Calculated properties

Q: What does AM05 give for BNi (Cmcm)?
A: The cell volume V is 62.48 Å³, the number of atoms in the cell is 8 and the volume per atom is 7.810 Å³.

Q: What does PBE give for Cd2SSe (P4/mmm)?
A: The volume of the unit cell (4 atoms) is 88.38 Å³.